Simulation summary

With r2SCAN+rVV10, we obtain for ZrSnF6 in P2/c a unit cell volume (16 atoms) of 214.9 Å³.